{"compound": "AlGa5P4Sb2", "space_group": "#25", "method": "PET-OMat-S (machine-learned potential)", "unit cell volume (Z = 1) [Å³]": 283.5, "volume per atom [Å³]": 23.62}